formula  symmetry  theory  plasma energy ħω_p [eV]  rms Fermi velocity ⟨v_F²⟩^(1/2) [×10⁵ m/s]  ρ·λ [×10⁻¹⁶ Ω m²]  minimum plasma frequency [eV]  maximum plasma frequency [eV]  ρ0λ along the best axis [×10⁻¹⁶ Ω m²]
cobalt diselenide (CoSe2)  P-3m1  r2SCAN+rVV10  4.37  4.88  13.1  3.20  4.85  10.6